First-principles data

| Crystal | Symmetry | Functional | Result |
|---|---|---|---|
| Mg₄VRh₅ | P4/mmm, #123 | DFT-r2SCAN | average Bader volume per Mg atom 5.1 Å^3; average Bader volume per V atom 9.5 Å^3; average Bader volume per Rh atom 23.0 Å^3 |
| LiTaCl₆ | P3̄1m, #162 | r2SCAN+rVV10 | average Bader volume per Li atom 3.5 Å^3; average Bader volume per Ta atom 10.7 Å^3; average Bader volume per Cl atom 30.7 Å^3 |
| Sc5IrGa2 | I4/mcm | DFT-r2SCAN | average Bader volume per Sc atom 12.9 Å^3; average Bader volume per Ir atom 42.2 Å^3; average Bader volume per Ga atom 27.3 Å^3 |
| SrAu₃Ga₂ | C2/m, #12 | DFT-r2SCAN | average Bader volume per Sr atom 18.7 Å^3; average Bader volume per Au atom 24.7 Å^3; average Bader volume per Ga atom 15.8 Å^3 |